DFT results

compound  symmetry  case  method  result
rutile NbO2  -  lattice parameters set to MoO2 values  r2SCAN  lowest optical phonon at the zone centre (negative if imaginary) 26.10 cm⁻¹
BGa3Al3Sb7  #160  -  PET-OMat-S+D3(BJ) (machine-learned potential)  lowest optical phonon at the zone centre (negative if imaginary) 26.69 cm⁻¹
Ca6SnO8  #225  -  r2SCAN  lowest optical phonon at the zone centre (negative if imaginary) 127.9 cm⁻¹; mean lattice thermal conductivity at 300 K 8.619 W/(m K); mean lattice thermal conductivity at 300 K with a single isotope of each element 8.732 W/(m K)
MgCu2O4  #88  -  r2SCAN  lowest optical phonon at the zone centre (negative if imaginary) 127.7 cm⁻¹; mean lattice thermal conductivity at 300 K 6.098 W/(m K); lattice thermal conductivity across the c axis at 300 K 6.251 W/(m K); lattice thermal conductivity along the c axis at 300 K 5.790 W/(m K); mean lattice thermal conductivity at 300 K with a single isotope of each element 6.152 W/(m K)
HfNb2Mo5  I4/mmm  -  PET-OMAD-S (machine-learned potential)  lowest optical phonon at the zone centre (negative if imaginary) 139.9 cm⁻¹
MgLaAg2  #166  -  PBEsol  lowest optical phonon at the zone centre (negative if imaginary) 86.76 cm⁻¹
SiSe2  Ibam  -  HSE06  lowest optical phonon at the zone centre (negative if imaginary) -28.93 cm⁻¹
Rb2LaAgI6  #164  -  r2SCAN  lowest optical phonon at the zone centre (negative if imaginary) -25.27 cm⁻¹; mean electronic relative permittivity 3.580; long-wavelength refractive index (mean over directions) 1.892; birefringence (extraordinary less ordinary index) 0.045